{"compound": "Er2SiO4S", "space_group": "#64", "method": "DFT (r2SCAN)", "electric field gradient Vzz at Si [×10²¹ V/m²]": 1.42, "EFG asymmetry parameter η at the Si site": 0.24, "electric field gradient Vzz at S [×10²¹ V/m²]": -2.08, "EFG asymmetry parameter η at the S site": 0.17, "S quadrupolar coupling magnitude [MHz]": 3.50, "highest S NQR frequency [MHz]": 1.76}
{"compound": "Mn2GeSe5", "space_group": "#147", "method": "r²SCAN+rVV10", "modulus of the electron spin polarization P(EF) [%]": 100, "E(lowest non-FM order) − E(FM) [meV per magnetic atom]": 6}
{"compound": "Zn2Ge3O8(100) slab", "space_group": "#212", "system": "half a layer of Zn termination above Ge3O8, 2 Zn, Ge3O8, 2 Zn, Ge3O8, 2 Zn and Ge3O8, from the bulk band edges", "method": "DFT (r2SCAN)", "CBM depth below vacuum [eV]": 4.2}
{"compound": "PdCaO3", "space_group": "#182", "system": "calcium-site sodium, 1 out of 6", "method": "MS0", "total magnetic moment per cell [μ_B]": 1, "maximum local spin moment [μ_B]": 0.060}
{"compound": "Au4YLa(110) slab", "space_group": "#123", "system": "film thickness 10.6 Å", "method": "DFT (PBEsol)", "WF [eV]": 3.4}
{"compound": "Zn5PtZr", "space_group": "#123", "method": "DFT (r2SCAN)", "⟨V_Bader⟩(Zr) [Å^3]": 14.7, "⟨V_Bader⟩(Pt) [Å^3]": 22.6, "⟨V_Bader⟩(Zn) [Å^3]": 15.8}
{"compound": "TlK4Cl5", "space_group": "#87", "method": "r²SCAN+rVV10", "hole effective mass in the ab plane [m_0]": 33, "effective hole mass along the crystallographic c axis [m_0]": 0.34}
{"compound": "a-O0.6667Hf0.1667Si0.1667", "system": "hafnium-site germanium", "method": "hybrid DFT (HSE06)", "remark": "this method failed its lab check; a learned potential made the glass; the carrier often lies away from the defect", "σ of ε(+1/0) − E_VBM over sites [eV]": 0.25}
{"compound": "2H-WS2", "system": "defect pair of tungsten-site rhenium and a tungsten vacancy", "method": "hybrid DFT (HSE06)", "remark": "Re_W–v_W(-3) may not be converged", "total magnetization for charge state q = -3 [μ_B]": 0}
{"compound": "wurtzite-stannite Cu2ZnGeS4", "space_group": "Pmn21", "system": "Mg on Cu's site, in the growth that favours it most", "method": "r²SCAN with HSE06 band edges", "formation energy in the +1 charge state with the Fermi level at the valence band maximum [eV]": 0.06}
{"compound": "InMgAg2F7", "space_group": "#74", "system": "hole transport", "method": "HSE06 + spin-orbit coupling", "remark": "The holes are so heavy that they may hop rather than move in bands, which the calculation assumes", "absolute Seebeck coefficient S(T = 600 K) at doping level N = 1e+18 cm⁻³ [μV/K]": 861, "absolute Seebeck coefficient S(T = 600 K) at doping level N = 1e+19 cm⁻³ [μV/K]": 663, "absolute Seebeck coefficient S(T = 600 K) at doping level N = 1e+20 cm⁻³ [μV/K]": 464, "absolute Seebeck coefficient S(T = 600 K) at doping level N = 1e+21 cm⁻³ [μV/K]": 263}
{"compound": "Fm-3m NbC(100) on Fm-3m Li2O(111)", "method": "r²SCAN+rVV10", "remark": "this method failed a lab check: work of separation", "ideal work of separation [J m⁻²]": 0.60}
{"compound": "zinc-blende GaAs", "system": "interstitial manganese diffusion, charge state +1, unpaired electrons: 4", "method": "DFT (r2SCAN)", "barrier to long-range migration in 3D [eV]": 0.32}
{"compound": "Bi2MgAlO6", "space_group": "P21/c", "method": "DFT (r2SCAN)", "avg. Bader charge (Bi) [e]": 2.04, "avg. Bader charge (Mg) [e]": 1.76, "avg. Bader charge (Al) [e]": 2.59, "avg. Bader charge (O) [e]": -1.40}
{"compound": "ZnNi5S", "space_group": "#123", "method": "DFT (r2SCAN)", "bare plasma frequency ωpl [eV]": 2.55, "RMS Fermi velocity [×10⁵ m/s]": 3.42, "product of electrical resistivity ρ and carrier mean free path λ [×10⁻¹⁶ Ω m²]": 28.4, "minimum plasma frequency [eV]": 2.34, "Drude plasma energy (maximum over directions) [eV]": 2.92, "product of resistivity and electron mean free path along the most favourable axis [×10⁻¹⁶ Ω m²]": 22.3}
{"compound": "Be3SrO4", "space_group": "#190", "system": "strontium-site lithium", "method": "DD-RSH-CAM", "remark": "further charges may be stable", "(0/−1) thermodynamic transition level above the valence band edge [eV]": 2.59, "(0/−1) thermodynamic transition level below the conduction band edge [eV]": 5.12}
{"compound": "Cu2V2O7", "space_group": "P-1", "method": "DFT (r2SCAN)", "square root of the a-axis mean-square displacement of O at 298 K [Å]": 0.106, "b-axis RMS displacement of O at 298 K [Å]": 0.107, "O c-axis RMS displacement at 298 K [Å]": 0.109}
{"compound": "In2Ti", "space_group": "#123", "method": "DFT (r2SCAN)", "wavelength of the reflectance dip [nm]": 630, "dip reflectance [%]": 46}
{"compound": "TiPo3O8", "space_group": "#206", "method": "HSEsol, of the electrons alone, at long wavelengths", "index of refraction": 2.428, "Δn": 0.000}
{"compound": "CuMgIn2Te4", "space_group": "I-42m", "method": "r²SCAN+rVV10", "bare plasma frequency ωpl [eV]": 2.77, "RMS Fermi velocity [×10⁵ m/s]": 5.23, "product of electrical resistivity ρ and carrier mean free path λ [×10⁻¹⁶ Ω m²]": 34.7, "minimum plasma frequency [eV]": 2.31, "Drude plasma energy (maximum over directions) [eV]": 2.98, "product of resistivity and electron mean free path along the most favourable axis [×10⁻¹⁶ Ω m²]": 31.0}
{"compound": "Ti5Sc", "space_group": "#189", "method": "PET-MAD-S 1.6 (machine-learned potential)", "minimum optical phonon frequency ω_min at the Γ point (imaginary modes negative) [cm-1]": 125.6}
{"compound": "ReSnF6", "space_group": "#225", "method": "DFT (r2SCAN)", "energy above the convex hull [meV/atom]": 68, "atomization energy per atom [eV per atom]": 4.31, "D_calc [g/cm3]": 4.26, "formation energy E_f calculated with spin–orbit coupling (SOC) [eV per atom]": -2.289}
{"compound": "a-C–H (95 at.% C and 5 at.% H, 3.457 g/cc)", "method": "r²SCAN+rVV10", "remark": "a learned potential made the glass; the glass is under strong stress", "glass-limit thermal conductivity at 300 K from Cahill's formula [W/m·K]": 1.8, "κ_min (Cahill-Pohl, high-T limit) [W/m·K]": 7.1, "longitudinal speed of sound [km s⁻¹]": 17.5, "vT [km s⁻¹]": 11.1}
{"compound": "Tl3CsBr8", "space_group": "#164", "method": "r²SCAN+rVV10 shifted to the HSE06 gap", "calculated absorption onset energy minus bandgap [eV]": 0.16, "optical absorption edge at 10 μm⁻¹ (direct transitions only) [eV]": 2.97, "direct contribution to the absorption coefficient at 589 nm [per μm]": 0.00, "ideal solar cell efficiency for a 0.5 μm thick absorber with direct absorption only [%]": 12.4}
{"compound": "TiFe2O5", "space_group": "#15", "system": "titanium-site zirconium, 1 out of 4", "method": "PBEsol+DMFT", "max. long-lived d moment (PM state) [μ_B]": 4.676, "largest instantaneous d-electron local moment [μ_B]": 4.707}
{"compound": "Sr2Au2PAs", "space_group": "P-6m2", "method": "PET-OMat-S (machine-learned potential)", "cell volume per atom [Å³ per atom]": 25}
{"compound": "AlAs0.3125Sb0.6875/InAs on InP(001)", "method": "HSE06 + spin-orbit coupling", "conduction band offset ΔEc (positive if lower in AlAs0.3125Sb0.6875) [eV]": -1.070, "valence band offset ΔEv (positive if lower in InAs) [eV]": 0.065, "calculated energy gap of AlAs0.3125Sb0.6875 [eV]": 1.324, "calculated energy gap of InAs [eV]": 0.319}
{"compound": "KLaS2", "space_group": "R-3m", "method": "r²SCAN+rVV10", "La quadrupolar coupling magnitude [MHz]": 28.7, "highest La NQR frequency [MHz]": 6.15, "electric field gradient Vzz at S [×10²¹ V/m²]": 0.31, "EFG asymmetry parameter η at the S site": 0.00, "S quadrupolar coupling magnitude [MHz]": 0.526, "highest S NQR frequency [MHz]": 0.263}
{"compound": "theta-TaN", "space_group": "P-6m2", "system": "no spin", "expt.": "TaN (phase not stated): formation enthalpy -58.2 kcal/mol (298 K)", "method": "DFT (r2SCAN)", "formation energy per atom [eV per atom]": -1.3}
{"compound": "AlZnAgCa", "space_group": "#216", "method": "DFT (r2SCAN)", "absorption cross section per particle volume (C_abs/V) for a small sphere immersed in water, 400 to 700 nm [μm²/μm³]": 18, "absorption cross section per particle volume (C_abs/V) for a small sphere immersed in water, 700 to 1350 nm [μm²/μm³]": 3.5}
{"compound": "TlS3Br", "space_group": "#2", "method": "r²SCAN+rVV10", "energy above the convex hull [meV/atom]": 35, "atomization energy per atom [eV per atom]": 2.96, "D_calc [g/cm3]": 4.44, "formation energy E_f calculated with spin–orbit coupling (SOC) [eV per atom]": -0.314}
{"compound": "Rb2FeSnBr6", "space_group": "Immm", "method": "r²SCAN+U+rVV10", "modulus of the Fe atomic spin moment with SO coupling [μ_B]": 3.59}